First-principles data

compound & symmetry & case & method & remark & result \\
\hline
BaMgMnO$_{4}$ & I4mm & - & PBEsol+DMFT & - & largest lasting moment of a d shell in the paramagnet 2.924 μB; largest instantaneous moment of a d shell 3.132 μB \\
CsRbTl2F4 & P2/m & - & r2SCAN & - & computed least direct gap with spin-orbit coupling 3.55 eV \\
Cu2NiAl2B2 & Cmmm & - & SevenNet-l3i5 (machine-learned potential) & - & bulk modulus 153 GPa \\
Sr$_{2}$Sn$_{2}$Bi & P4/mbm & - & r²SCAN+rVV10 & - & elastic constant (C11) 59.6 GPa; elastic constant (C12) 46.5 GPa; elastic constant (C13) 20.2 GPa; elastic constant (C33) 75.9 GPa; elastic constant (C44) 24.3 GPa; elastic constant (C66) 24.4 GPa \\
ordered Sc$_{0.25}$Al$_{0.75}$N & Amm2 & under biaxial strain of +1% in the (010) plane & r2SCAN & - & volume 11.6 Å³ per atom \\
Ti(10-10)/GdTaO$_{4}$(010) junction & - & - & r²SCAN+rVV10 & - & shortest distance across 2.01 Å; interface dipole -0.27 eV \\
Cr$_{2}$RhO$_{6}$(100) surface & Cmmm & - & r2SCAN & - & surface energy 1.24 J/m² \\
ordered MgSe$_{0.5}$S$_{0.5}$(11-20) surface & R3m & - & r2SCAN & - & surface ionization energy 6.43 eV \\
TlSrCuCl4 & P21/m & - & r²SCAN+rVV10 & - & field gradient Vzz (Cu) 2.53 ×10²¹ V/m²; field gradient's asymmetry (Cu) 0.66; quadrupole coupling size (Cu) 13.5 MHz; highest NQR line (Cu) 7.20 MHz \\
hexagonal boron nitride & - & nearest-neighbor C$_{N}$–Mg$_{B}$ pair & HSE06 & - & binding energy (positive if they attract) (Fermi level at the valence band's top) 0.80 eV; binding energy (positive if they attract) (between neutral defects) 1.07 eV \\
ordered Ba$_{0.5}$Sr$_{0.5}$ZnOSe & P3m1 & F$_{O}$, defect on 1c at 2/3, 1/3, 0.45, in the growth limit where it forms most readily & r²SCAN with HSE06 band edges & further charges may be stable & formation energy with Fermi level at valence band top (charge +1) -1.43 eV; formation energy with Fermi level at valence band top (charge -1) 4.89 eV \\
Tl$_{2}$Mn$_{2}$Cl$_{7}$ & C2/m & - & r²SCAN+U+rVV10 shifted to the HSE06 gap & - & computed onset above band gap 0.01 eV; onset of direct absorption at 10 per μm 0.88 eV; direct absorption at 589 nm 16 per μm; efficiency of an ideal solar cell 0.5 μm thick by direct absorption 21.7 % \\
EuHg(110) surface & Pm-3m & outermost layer EuHg, subsurface EuHg & r2SCAN & - & moment within spheres of topmost atoms (Eu) 7.00 μB \\
Zn2Sn2AsP3 & C2 & P on As's site, in the growth that favours it most & r²SCAN with HSE06 band edges & - & formation energy with Fermi level in mid gap -0.04 eV \\
ordered Hf$_{0.75}$Ti$_{0.25}$S$_{0.5}$Se$_{1.5}$ & P3m1 & - & MACE-MPA-0+D3(BJ) (machine-learned potential) & - & formation energy -1.37 eV per atom \\
Ta$_{8}$VGa$_{2}$ & C2/m & - & r2SCAN & - & electrons per atom (filled shells, Ga 4p) 2.6; band centre from the Fermi level (filled shells, Ga 4p) -3.04 eV \\
Ag$_{6}$Mo$_{10}$O$_{33}$ & P-1 & V$_{O}$, chemical potentials from equilibrium with the compound's decomposition products, position 2i, (x, y, z) = (0.11, 0.67, 0.02) & r²SCAN with HSE06 band edges & further charges may be stable & formation energy with Fermi level in mid gap 1.53 eV \\
AlKCs$_{2}$Cl$_{6}$ & Fm$\bar{3}$m & - & M08-SO & - & computed band gap 8.33 eV \\
Ta$_{3}$Nb$_{4}$Sn & P4/mmm & - & r2SCAN & - & states at Fermi level with spin-orbit coupling 0.93 per eV per atom \\
TlGdS$_{2}$ & R-3m & - & r²SCAN+rVV10 & - & field gradient Vzz (Tl) -7.11 ×10²¹ V/m²; field gradient's asymmetry (Tl) 0.00; field gradient Vzz (Gd) 4.18 ×10²¹ V/m²; field gradient's asymmetry (Gd) 0.03; quadrupole coupling size (Gd) 128 MHz; highest NQR line (Gd) 64.1 MHz \\
La$_{5}$MnOs$_{3}$O$_{16}$ & P-1 & - & r²SCAN+U & - & bulk modulus 151 GPa \\
A-type lanthana & - & nearest-neighbor V$_{O}$–H$_{i}$ pair & r2SCAN & - & metastable transition level above valence band (+3/+2) 2.67 eV; metastable transition level above valence band (-1/-2) 3.98 eV \\
Ti$_{5}$Si$_{3}$(10−10) (Mn5Si3 structure)–NiAl(110) interface & - & - & r²SCAN+rVV10 & - & work of separation 4.12 J/m²; work of adhesion (at most twice the metal's surface energy) 4.00 J/m²; contact angle 0 degrees; spacing 1.73 Å \\
Sr2PdPt2 & Immm & - & r2SCAN & metallic, and in good metals electrons carry most of the heat & electronic thermal conductivity by Wiedemann Franz at 300 K 32 W/(m K); bulk over shear modulus 2.58; longitudinal sound speed 3.66 km/s; transverse sound speed 1.85 km/s; mean sound speed 2.07 km/s; Debye temperature 217 K; minimum lattice thermal conductivity 0.50 W/(m K) \\